G₀W₀@r²SCAN run on hexagonal Ca2Mg2CN4 [#194] finished: calculated direct QP gap (G₀W₀+SOC) = 4.67 eV, smallest vertical gap minus band gap by single-shot GW including spin-orbit effects = 0.00 eV
G₀W₀@r²SCAN (with r²SCAN's spin-orbit coupling added) run on tetragonal Pb2MoO8S [#82] finished: calculated direct QP gap (G₀W₀+SOC) = 4.78 eV, smallest vertical gap minus band gap by single-shot GW including spin-orbit effects = 0.02 eV
G₀W₀@r²SCAN (with r²SCAN's spin-orbit coupling added) run on monoclinic Bi5LaO9 [#8] finished: calculated direct QP gap (G₀W₀+SOC) = 3.12 eV, smallest vertical gap minus band gap by single-shot GW including spin-orbit effects = 0.30 eV
G₀W₀@r²SCAN (with r²SCAN's spin-orbit coupling added) run on tetragonal BeGeAs2 [#92] finished: calculated direct QP gap (G₀W₀+SOC) = 1.48 eV, smallest vertical gap minus band gap by single-shot GW including spin-orbit effects = 0.43 eV
G₀W₀@r²SCAN (with r²SCAN's spin-orbit coupling added) run on monoclinic arsenic trioxide [#4] finished: calculated direct QP gap (G₀W₀+SOC) = 5.44 eV, smallest vertical gap minus band gap by single-shot GW including spin-orbit effects = 0.11 eV
G₀W₀@r²SCAN (with r²SCAN's spin-orbit coupling added) run on monoclinic TiHf2O6 [#15] finished: calculated direct QP gap (G₀W₀+SOC) = 5.26 eV, smallest vertical gap minus band gap by single-shot GW including spin-orbit effects = 0.00 eV